[DFT (r2SCAN)] Ba3CaZn3 (space group #63): field gradient Vzz (Ca) = 3.51 ×10²¹ V/m², field gradient's asymmetry (Ca) = 0.44, quadrupole coupling size (Ca) = 3.46 MHz, highest NQR line (Ca) = 0.727 MHz
[DFT (r2SCAN)] HfMnAl5 (space group #123): field gradient Vzz (Hf) = -13.3 ×10²¹ V/m², field gradient's asymmetry (Hf) = 0.00, quadrupole coupling size (Hf) = 1085 MHz, highest NQR line (Hf) = 233 MHz, field gradient Vzz (Mn) = 2.43 ×10²¹ V/m², field gradient's asymmetry (Mn) = 0.00
[DFT (r2SCAN)] La3Au3Zn (space group #12): field gradient Vzz (Zn) = 5.07 ×10²¹ V/m², field gradient's asymmetry (Zn) = 0.28, quadrupole coupling size (Zn) = 15.0 MHz, highest NQR line (Zn) = 4.42 MHz
[DFT (r2SCAN)] TiNbPdCu (space group #99): field gradient Vzz (Cu) = -1.03 ×10²¹ V/m², field gradient's asymmetry (Cu) = 0.00, quadrupole coupling size (Cu) = 5.49 MHz, highest NQR line (Cu) = 2.74 MHz
[DFT (r2SCAN)] HfCo2SiC (space group #63): field gradient Vzz (Hf) = 14.3 ×10²¹ V/m², field gradient's asymmetry (Hf) = 0.17, quadrupole coupling size (Hf) = 1169 MHz, highest NQR line (Hf) = 250 MHz, field gradient Vzz (Co) = 3.31 ×10²¹ V/m², field gradient's asymmetry (Co) = 0.01
[DFT (r2SCAN)] Ni3PdGa3Al (space group #146): field gradient Vzz (Al) = -2.11 ×10²¹ V/m², field gradient's asymmetry (Al) = 0.00, quadrupole coupling size (Al) = 7.49 MHz, highest NQR line (Al) = 2.25 MHz
[DFT (r2SCAN)] Ba6Ca6Mg(CO3)13 (space group #146): field gradient Vzz (Mg) = 0.57 ×10²¹ V/m², field gradient's asymmetry (Mg) = 0.00, quadrupole coupling size (Mg) = 2.72 MHz, highest NQR line (Mg) = 0.817 MHz
[r²SCAN+rVV10] RbMnSe2 (space group #119): field gradient Vzz (Rb) = -2.53 ×10²¹ V/m², field gradient's asymmetry (Rb) = 0.00, quadrupole coupling size (Rb) = 8.17 MHz, highest NQR line (Rb) = 4.08 MHz, field gradient Vzz (Mn) = 0.72 ×10²¹ V/m², field gradient's asymmetry (Mn) = 0.00
[DFT (r2SCAN)] CaCuSn2 (space group Cmcm): field gradient Vzz (Ca) = -0.24 ×10²¹ V/m², field gradient's asymmetry (Ca) = 0.39, quadrupole coupling size (Ca) = 0.238 MHz, highest NQR line (Ca) = 0.050 MHz, field gradient Vzz (Cu) = 0.75 ×10²¹ V/m², field gradient's asymmetry (Cu) = 0.23
[DFT (r2SCAN)] Y2AgS (space group #63): field gradient Vzz (Ag) = -14.3 ×10²¹ V/m², field gradient's asymmetry (Ag) = 0.24, field gradient Vzz (S) = -1.97 ×10²¹ V/m², field gradient's asymmetry (S) = 0.23, quadrupole coupling size (S) = 3.31 MHz, highest NQR line (S) = 1.67 MHz
[DFT (r2SCAN)] RhNbO4 (space group Cmmm): field gradient Vzz (Rh) = 2.22 ×10²¹ V/m², field gradient's asymmetry (Rh) = 0.53, field gradient Vzz (Nb) = -9.33 ×10²¹ V/m², field gradient's asymmetry (Nb) = 0.67, quadrupole coupling size (Nb) = 72.2 MHz, highest NQR line (Nb) = 11.6 MHz
[DFT (r2SCAN)] Mg2Si2AsP3 (space group #5): field gradient Vzz (As) = -16.9 ×10²¹ V/m², field gradient's asymmetry (As) = 0.87, quadrupole coupling size (As) = 127 MHz, highest NQR line (As) = 71.0 MHz
[DFT (r2SCAN)] La2CuAl3 (space group #69): field gradient Vzz (Cu) = 6.81 ×10²¹ V/m², field gradient's asymmetry (Cu) = 0.04, quadrupole coupling size (Cu) = 36.2 MHz, highest NQR line (Cu) = 18.1 MHz
[r²SCAN+rVV10] MgSe2O6F2 (space group #147): field gradient Vzz (O) = 18.3 ×10²¹ V/m², field gradient's asymmetry (O) = 0.11, quadrupole coupling size (O) = 11.3 MHz, highest NQR line (O) = 3.39 MHz, field gradient Vzz (F) = 24.3 ×10²¹ V/m², field gradient's asymmetry (F) = 0.00
[DFT (r2SCAN)] LaPdIn2 (space group Cmcm): field gradient Vzz (La) = 8.54 ×10²¹ V/m², field gradient's asymmetry (La) = 0.18, quadrupole coupling size (La) = 42.6 MHz, highest NQR line (La) = 9.09 MHz, field gradient Vzz (In) = 8.01 ×10²¹ V/m², field gradient's asymmetry (In) = 0.18
[DFT (r2SCAN)] ScPdAl3 (space group Pnma): field gradient Vzz (Sc) = 2.06 ×10²¹ V/m², field gradient's asymmetry (Sc) = 0.40, quadrupole coupling size (Sc) = 10.9 MHz, highest NQR line (Sc) = 2.31 MHz, field gradient Vzz (Pd) = 2.90 ×10²¹ V/m², field gradient's asymmetry (Pd) = 0.07
[DFT (r2SCAN)] CsRh2F7 (space group #15): field gradient Vzz (Cs) = -3.45 ×10²¹ V/m², field gradient's asymmetry (Cs) = 0.12, quadrupole coupling size (Cs) = 0.286 MHz, highest NQR line (Cs) = 0.061 MHz, field gradient Vzz (Rh) = -8.44 ×10²¹ V/m², field gradient's asymmetry (Rh) = 0.20
[DFT (r2SCAN)] LaCoRhGa2 (space group #11): field gradient Vzz (La) = -4.94 ×10²¹ V/m², field gradient's asymmetry (La) = 0.64, quadrupole coupling size (La) = 24.6 MHz, highest NQR line (La) = 5.05 MHz, field gradient Vzz (Co) = -5.01 ×10²¹ V/m², field gradient's asymmetry (Co) = 0.07
[DFT (r2SCAN)] CaCoIr (space group #74): field gradient Vzz (Ca) = 1.37 ×10²¹ V/m², field gradient's asymmetry (Ca) = 0.53, quadrupole coupling size (Ca) = 1.35 MHz, highest NQR line (Ca) = 0.282 MHz, field gradient Vzz (Co) = -3.35 ×10²¹ V/m²
[DFT (r2SCAN)] SrY3In2 (space group Pmc21): field gradient Vzz (Sr) = 2.35 ×10²¹ V/m², field gradient's asymmetry (Sr) = 0.19, quadrupole coupling size (Sr) = 17.3 MHz, highest NQR line (Sr) = 2.88 MHz
[r²SCAN+U] Y2MgVO6 (space group C2/m): field gradient Vzz (V) = 7.32 ×10²¹ V/m², field gradient's asymmetry (V) = 0.13, quadrupole coupling size (V) = 9.21 MHz, highest NQR line (V) = 1.97 MHz
[DFT (r2SCAN)] Ta4ZnGe (space group #124): field gradient Vzz (Ta) = 10.8 ×10²¹ V/m², field gradient's asymmetry (Ta) = 0.37, quadrupole coupling size (Ta) = 831 MHz, highest NQR line (Ta) = 176 MHz, field gradient Vzz (Zn) = 2.96 ×10²¹ V/m², field gradient's asymmetry (Zn) = 0.00
[DFT (r2SCAN)] MgCu2In2 (space group #59): field gradient Vzz (Mg) = -1.01 ×10²¹ V/m², field gradient's asymmetry (Mg) = 0.76, quadrupole coupling size (Mg) = 4.85 MHz, highest NQR line (Mg) = 1.34 MHz
[r²SCAN+rVV10] KAuI6 (space group #2): field gradient Vzz (K) = 1.20 ×10²¹ V/m², field gradient's asymmetry (K) = 0.75, quadrupole coupling size (K) = 1.75 MHz, highest NQR line (K) = 0.954 MHz